Cu$_{2}$SmLiP$_{2}$ in P$\bar{3}$m1
functional: r²SCAN
energy above hull (E$_{hull}$): 0.0 meV per atom
DOS at E$_{F}$: 0.06 per eV per atom
Sommerfeld constant without mass enhancement: 0.90 mJ/(mol K²)
density: 6.24 g/cm^3

Au$_{6}$MgLi$_{5}$ in P2/m
functional: r²SCAN
energy above hull (E$_{hull}$): 3 meV per atom
cohesive energy per atom: 3.06 eV atom⁻¹
DOS at E$_{F}$: 0.24 per eV per atom
Sommerfeld constant without mass enhancement: 6.8 mJ/(mol K²)
density: 11.24 g/cm^3
spin-orbit-corrected formation energy per atom: -0.542 eV atom⁻¹

InAgSr in Pnma
functional: r²SCAN
energy above hull (E$_{hull}$): 16 meV per atom
cohesive energy per atom: 2.80 eV atom⁻¹
DOS at E$_{F}$: 0.40 per eV per atom
Sommerfeld constant without mass enhancement: 2.82 mJ/(mol K²)
density: 6.33 g/cm^3

wurtzite-derived Mg$_{2}$PN$_{3}$
functional: PET-OMAD-S (machine-learned potential)
mean coefficient of linear thermal expansion at T = 300 K: 4.105 ppm/°C
macroscopic Grüneisen parameter at 300 K: 0.747
constant-pressure heat capacity (Cp) at 300 K: 97.20 J/(mol K)
entropy at 298.15 K: 77.34 J/(mol K)

CoIrSr$_{2}$Si$_{2}$ in P$\bar{4}$m2
functional: PBEsol+DMFT
Sommerfeld coefficient: 7.176 mJ/(mol K²)

Ir$_{2}$MnTe$_{6}$ in C2/m
functional: r²SCAN
energy above hull (E$_{hull}$): 60 meV per atom
cohesive energy per atom: 3.78 eV atom⁻¹
DOS at E$_{F}$: 0.38 per eV per atom
Sommerfeld constant without mass enhancement: 8.10 mJ/(mol K²)
density: 8.84 g/cm^3
spin-orbit-corrected formation energy per atom: -0.312 eV atom⁻¹

Ni$_{7}$Rh$_{2}$ in Fmmm
functional: PBEsol+DMFT
Sommerfeld coefficient: 108.63 mJ/(mol K²)

AlTi$_{3}$P$_{4}$ in P3m1
functional: PET-MAD, harmonic, at constant volume, on a structure that the potential relaxed and DFT didn't
harmonic phonon heat capacity at 298 K calculated with a machine-learned potential: 169.6 J/(mol K)

Ba$_{2}$CdB$_{2}$O$_{6}$ in C2/m
functional: r²SCAN
constant-volume heat capacity (Cv, 50 K): 50 J/(mol K)
constant-volume heat capacity (Cv, 100 K): 108 J/(mol K)
constant-volume heat capacity (Cv, 200 K): 164 J/(mol K)
constant-volume heat capacity (Cv, 298 K): 195 J/(mol K)
constant-volume heat capacity (Cv, 600 K): 241 J/(mol K)
constant-volume heat capacity (Cv, 1000 K): 261 J/(mol K)

BaCaPd8B2 in P6/mmm
functional: r²SCAN
energy above hull (E$_{hull}$): 0.0 meV per atom
cohesive energy per atom: 4.67 eV atom⁻¹
DOS at E$_{F}$: 0.31 per eV per atom
Sommerfeld constant without mass enhancement: 8.6 mJ/(mol K²)
density: 8.73 g/cm^3

Al$_{3}$NiCa$_{2}$ in P6$_{3}$/mmc
functional: r²SCAN
energy above hull (E$_{hull}$): 36 meV per atom
cohesive energy per atom: 3.66 eV atom⁻¹
DOS at E$_{F}$: 0.45 per eV per atom
Sommerfeld constant without mass enhancement: 6.30 mJ/(mol K²)
density: 3.14 g/cm^3

Mn$_{3}$CrTa$_{4}$ in P4/mmm
functional: r²SCAN
energy above hull (E$_{hull}$): 20 meV per atom
cohesive energy per atom: 5.70 eV atom⁻¹
DOS at E$_{F}$: 0.32 per eV per atom
Sommerfeld constant without mass enhancement: 6.00 mJ/(mol K²)
density: 13.66 g/cm^3
spin-orbit-corrected formation energy per atom: -0.092 eV atom⁻¹